DFT results

r2SCAN run on Nb₆Mo₃W (Amm2, no. 38) finished: unit cell volume = 339.3 Å³, number of formula units Z = 2